1. Sc$_{2}$Zn$_{2}$Ga$_{3}$ (space group Cmcm): DFT-r2SCAN Fermi-level density of states 0.31 per eV per atom
2. La$_{6}$ZnIn$_{5}$ (space group Cmmm): DFT-r2SCAN Fermi-level density of states 0.61 per eV per atom
3. Sc$_{2}$AlB$_{6}$ (space group P6/mmm): DFT-r2SCAN Fermi-level density of states 0.23 per eV per atom
4. LaPd$_{3}$Ga$_{9}$ (space group C2/m): DFT-r2SCAN Fermi-level density of states 0.33 per eV per atom
5. Sr2CuRhO6 (space group I4/m): DFT-r2SCAN Fermi-level density of states 0.20 per eV per atom
6. Mn2RhS4 (space group C2/m): DFT-r2SCAN Fermi-level density of states 0.19 per eV per atom
7. Sc$_{2}$SbN (space group P4/nmm): DFT-r2SCAN Fermi-level density of states 0.099 per eV per atom
8. Y$_{2}$Mg$_{2}$Ru (space group I4/mmm): DFT-r2SCAN Fermi-level density of states 0.47 per eV per atom
9. Fe2Ni (space group P-3m1): DFT-r2SCAN Fermi-level density of states 0.98 per eV per atom
10. CuPdTe$_{3}$ (space group P2$_{1}$/m): r2SCAN+rVV10 Fermi-level density of states 0.40 per eV per atom
11. Ag$_{2}$Sn$_{3}$Se$_{6}$ (space group C2/m): DFT-r2SCAN Fermi-level density of states 0.26 per eV per atom
12. La3Ag3In (space group C2/m): DFT-r2SCAN Fermi-level density of states 1.00 per eV per atom
13. Rh$_{3}$PtB (space group C2/m): DFT-r2SCAN Fermi-level density of states 0.90 per eV per atom
14. Y$_{4}$SiPS$_{2}$ (space group P2/m): DFT-r2SCAN Fermi-level density of states 0.21 per eV per atom
15. MnIr4Al3 (space group Pmmm): DFT-r2SCAN Fermi-level density of states 0.22 per eV per atom
16. Mg6Co2In (space group Immm): DFT-r2SCAN Fermi-level density of states 0.39 per eV per atom
17. CaNi$_{2}$Zn$_{2}$ (space group I4/mmm): DFT-r2SCAN Fermi-level density of states 0.39 per eV per atom
18. Sr$_{2}$LaRh$_{4}$Sb$_{3}$ (space group P$\bar{4}$m2): DFT-r2SCAN Fermi-level density of states 0.48 per eV per atom
19. Y$_{3}$NbPd$_{12}$ (space group P4/mmm): DFT-r2SCAN Fermi-level density of states 0.18 per eV per atom
20. YFeIrGe$_{2}$ (space group I$\bar{4}$m2): DFT-r2SCAN Fermi-level density of states 0.57 per eV per atom
21. Ti$_{6}$AlGe (space group P$\bar{6}$m2): DFT-r2SCAN Fermi-level density of states 0.61 per eV per atom
22. Sc$_{4}$Mo$_{2}$C$_{3}$S$_{3}$ (space group C2/c): DFT-r2SCAN Fermi-level density of states 0.082 per eV per atom
23. Fe$_{2}$RhPt$_{2}$ (space group C2/m): DFT-r2SCAN Fermi-level density of states 0.58 per eV per atom
24. NiIrCl$_{6}$ (space group P$\bar{3}$1c): r2SCAN+U+rVV10 Fermi-level density of states 0.64 per eV per atom
25. Sr$_{2}$Rh$_{3}$Ge (space group R$\bar{3}$m): DFT-r2SCAN Fermi-level density of states 0.49 per eV per atom
26. WCoB (space group Pnma): DFT-r2SCAN Fermi-level density of states 0.20 per eV per atom
27. BaCa$_{2}$Bi$_{2}$O$_{7}$ (space group I4/mmm): DFT-r2SCAN Fermi-level density of states 0.15 per eV per atom
28. NbWPd$_{6}$ (space group Pmm2): DFT-r2SCAN Fermi-level density of states 0.58 per eV per atom
29. Ni$_{9}$AlSi$_{2}$ (space group P4/mmm): DFT-r2SCAN Fermi-level density of states 0.62 per eV per atom
30. RbNiUSe3 (space group Cmcm): r2SCAN+rVV10 Fermi-level density of states 0.33 per eV per atom
31. Nb4WMo3 (space group P4/mmm): DFT-r2SCAN Fermi-level density of states 0.56 per eV per atom
32. Y8Pd2Cu (space group C2/m): DFT-r2SCAN Fermi-level density of states 0.98 per eV per atom